Calculations on the Ho-Co-Ga compound Ho2Co3Ga9 (space group Cmcm, no. 63) with DFT-r2SCAN yield a volume of 15.2 A^3/atom. Calculations on a PdGa(100)/PbS(100) stack with r2SCAN+rVV10 yield a shortest film–substrate distance of 2.53 Å.